r2SCAN meta-GGA run on intermetallic Ti₂PdAu₂ [Cmcm] finished: average volume of titanium atoms by Bader partitioning = 10.7 Å^3, average volume of palladium atoms by Bader partitioning = 20.2 Å^3, average volume of gold atoms by Bader partitioning = 20.3 Å^3
r2SCAN+rVV10 run on Ge₃La₂S₆ [R3m] finished: lowest optical-branch frequency at the BZ center (negative for an imaginary mode) = 29.17 1/cm
r2SCAN+D4 run on NaLiCdO₂ (sodium lithium cadmium oxide) [P3m1], -3% biaxial strain in the (11-20) plane finished: lowest optical-branch frequency at the BZ center (negative for an imaginary mode) = 123.9 1/cm, mean high-frequency relative permittivity = 3.859, mean long-wavelength refractive index = 1.964
r2SCAN with HSE06 band edges run on Ba2Al2O5 [Imma], Cr on Al's site, site 4e at 0 0.25 0.07 (remark: The perfect crystal gains by a distortion that a defect or a carrier set off in another calculation, so it is probably unstable at 0 K, and these numbers are for the undistorted form) finished: number of singly occupied orbitals in the +3 charge state = 0.00, number of singly occupied orbitals in the +2 charge state = 1, number of singly occupied orbitals in the +1 charge state = 2, number of singly occupied orbitals in the 0 charge state = 3, number of singly occupied orbitals in the -1 charge state = 4, number of singly occupied orbitals in the -2 charge state = 5
r2SCAN meta-GGA run on Rh2In2Ga [Immm] finished: principal component of the electric field gradient at the rhodium site = -7.33 ×10²¹ V/m², Rh quadrupolar asymmetry parameter ηQ = 0.49, principal component of the electric field gradient at the indium site = -6.87 ×10²¹ V/m², In quadrupolar asymmetry parameter ηQ = 0.80, In quadrupolar coupling constant CQ (absolute value) = 128 MHz, position of the highest-frequency peak in the indium NQR spectrum = 20.2 MHz
r2SCAN meta-GGA run on intermetallic TaCoRh [C2/m], -1.5% biaxial strain in the (001) plane finished: longest Rh bond length in the first coordination shell = 2.756 Å, strain perpendicular to the (001) plane = 1.366 %
DFT (PBEsol) run on CsSnSb (cesium tin antimonide) [P6₃mc], (112̄0)-oriented surface, 4.5 Å film finished: computed E_gap = 0.84 eV
MACE-MPA-0 (machine-learned potential) run on intermetallic Sc₂ZnAl₃ [R3̄m] finished: lowest optical-branch frequency at the BZ center (negative for an imaginary mode) = 109.7 1/cm
r2SCAN meta-GGA run on HfOS [P213] finished: effective LO phonon energy ħω_LO = 57 meV
HSE06+SOC run on Sc₂SiO₄(CO₃) [P1̄], conduction-band electrons finished: thermopower at room temperature for a doping level of 1e+18 cm⁻³ = -716 μV/K, thermopower at room temperature for a doping level of 1e+19 cm⁻³ = -518 μV/K, thermopower at room temperature for a doping level of 1e+20 cm⁻³ = -320 μV/K, thermopower at room temperature for a doping level of 1e+21 cm⁻³ = -127 μV/K
r2SCAN meta-GGA run on Ti3InB [Pm-3m] finished: plasma frequency = 1.35 eV, root mean square (RMS) electron velocity on the Fermi surface = 2.16 ×10⁵ m/s, ρλ = 64.0 ×10⁻¹⁶ Ω m²
r2SCAN+rVV10 run on Tl₃MnPu₂Se₆ (thallium manganese plutonium selenide) [C2/m] finished: maximum ρλ over the transport axes = 485 ×10⁻¹⁶ Ω m², spin polarization of the current = 100 %
r2SCAN+rVV10 with HSE06 band edges run on HgTe [P3221], Hg on Te's site finished: zero-phonon line for hole capture in charge state -2 = 0.64 eV, E_rel (h⁺ capture at q = -2) = 0.18 eV, mean phonon energy of the q → q + 1 hole-capture transition with q = -2 = 8 meV, lower bound to the Huang-Rhys S factor for hole capture at a centre in charge state -2 = 22.6, ΔEb (classical, nonradiative hole capture, q = -2) = 0.30 eV, photoluminescence peak energy for radiative recombination of a valence-band hole with the defect in charge state -2 = 0.46 eV
r2SCAN meta-GGA run on Zn₂HfO₄ (zinc hafnium oxide) [Pmn2₁] finished: enthalpy of formation = -2.53 eV per atom
PET-OMat-S (machine-learned potential) run on Ta₅NbC₂As₂ [Amm2] finished: lowest optical-branch frequency at the BZ center (negative for an imaginary mode) = 63.58 1/cm
r2SCAN+rVV10 run on LaHAt₂ [P6₃/mmc] finished: E(VB) − E(VB−1) = 0.00 eV
r2SCAN with HSE06 band edges run on Y₄Si₂O₇S₃ [I4₁/amd], point defect Sm_{Y}, site 16h at 0 0.01 0.34, in the growth that favours it most finished: defect formation energy at mid-gap = 0.03 eV
r2SCAN meta-GGA run on intermetallic Ti₄Fe₃Rh [P4/mmm] finished: total magnetic moment per atom = 0.13 μB per atom
r2SCAN meta-GGA run on MgGaSn2 [Cmmm] finished: 4s-projected local density of states at the Fermi level per eV per gallium atom = 0.12, 4p-projected local density of states at the Fermi level per eV per gallium atom = 0.26, 5s-projected local density of states at the Fermi level per eV per tin atom = 0.083, 5p-projected local density of states at the Fermi level per eV per tin atom = 0.42
r2SCAN+rVV10 run on CuAl(SO₄)₂Cl·14H₂O [P1̄] finished: total magnetic moment per atom = 0.02 μB per atom
HSE06 hybrid DFT run on SrPbS₂ (strontium lead sulfide) [P4/mmm] finished: computed direct band gap = 1.34 eV, bandgap calculated with spin–orbit coupling (SOC) = 0.61 eV, computed lowest direct bandgap including spin-orbit interaction = 0.61 eV
r2SCAN meta-GGA run on Ba2B2O5 [P21/c], (100) surface, ending in O over Ba and O finished: occupied surface-state energy referenced to the valence band top = 0.18 eV, average surface stress (fxx + fyy)/2 (positive in tension) = -0.6 N/m
r2SCAN meta-GGA run on intermetallic Hf₆Co₂₃ [Fm3̄m] (remark: the magnetic order is undecided) finished: site magnetic moment (max.) = 2.15 Bohr magnetons, net magnetization = 1.04 T, absolute spin polarisation at the Fermi level = 26 %; vs lab value: saturation moment per atom = 0.523 μB (Th6Mn23 type)
r2SCAN+SOC run on Cs₂MnSn₃O₈ (cesium manganese tin oxide) [R3m] finished: magnetic anisotropy constant K = 0.017 MJ/m³, E_MCA = 0.027 meV per magnetic atom
r2SCAN+U run on Ba₄YCo₃O₁₂ (barium yttrium cobalt oxide) [Cm] finished: K/μ = 2.39, longitudinal speed of sound = 5.50 km/s, sound velocity vT (shear mode) = 2.85 km/s, Debye sound velocity vD = 3.19 km/s, Debye temp. = 398 K, amorphous limit of the lattice thermal conductivity = 1.1 W/(m·K)
r2SCAN meta-GGA run on intermetallic ZrZn₄ [Fm3̄m], (331)-oriented surface finished: surface energy = 1.58 J m⁻²
GAM run on Rb₂CdZn₂O₄ (rubidium cadmium zinc oxide) [C2/m] (remark: doubtful) finished: harmonic mean of the directional hole effective masses = 1.735 m₀
r2SCAN+rVV10 shifted to the HSE06 gap run on C₃₂H₂₂As₂N₄O₂ [P1̄] finished: zero-frequency electronic refractive index = 1.85, ε∞ = 3.43, optical constant n at 589 nm = 1.91, birefringence Δn at long wavelengths = 0.334, birefringence at a wavelength of 589 nm = 0.378, Abbe no. = 21
HISS run on Ti3MoWAl [I4/mmm] finished: computed E_gap = 0.00 eV
r2SCAN+SOC run on C₁₆H₁₂Ag₂N₈ [P1̄], p-type carriers finished: thermopower at 900 K for a doping level of 1e+18 cm⁻³ = 722 μV/K, thermopower at 900 K for a doping level of 1e+19 cm⁻³ = 523 μV/K, thermopower at 900 K for a doping level of 1e+20 cm⁻³ = 325 μV/K, thermopower at 900 K for a doping level of 1e+21 cm⁻³ = 125 μV/K
r2SCAN meta-GGA run on CsLuF₄ (cesium lutetium fluoride) [Cmcm] finished: energy above the convex hull = 35 meV/atom, atomization energy per atom = 5.33 eV per atom, density = 4.99 g/cm^3
r2SCAN meta-GGA run on Hf₂NiPdCu₂In₂ [P4̄m2] finished: 3d-projected electron count per Cu site in the occupied bands = 9.7, barycentre of the filled part of the Cu 3d band referenced to the Fermi energy = -3.47 eV, 5s-projected electron count per In site in the occupied bands = 1.1, barycentre of the filled part of the In 5s band referenced to the Fermi energy = -6.75 eV, 5p-projected electron count per In site in the occupied bands = 2.7, barycentre of the filled part of the In 5p band referenced to the Fermi energy = -3.26 eV